Crystal & Symmetry & Functional & Permittivity at 633 nm (ε1) & Permittivity at 633 nm (ε2) \\
\hline
fluorite-type copper dialuminide & Fm$\bar{3}$m & r2SCAN meta-GGA & 0.98 & 4.4 \\
IrLa$_2$ & P4$_2$/mnm & r2SCAN meta-GGA & -7.7 & 13 \\
Al$_7$Ga$_2$Mo$_2$ & C2/m & r2SCAN meta-GGA & 13 & 19 \\
BaIr$_4$Si$_4$ & I4/m & r2SCAN meta-GGA & 5.6 & 18 \\